{"compound": "KSc2HfTaN5", "space_group": "P63/mmc", "method": "r²SCAN+rVV10", "unit cell volume (Z = 4) [Å³]": 491.6}
{"compound": "TaZrMo2P4", "space_group": "Amm2", "method": "PBEsol", "cell volume V [Å³]": 245.8, "number of formula units Z": 2}
{"compound": "GaAl2As3", "space_group": "P3m1", "method": "r2SCAN", "cell volume V [Å³]": 137.0, "number of formula units Z": 1}
{"compound": "Li2TiCu", "space_group": "P4/nmm", "method": "r2SCAN", "cell volume (Z = 2) [Å³]": 131.4}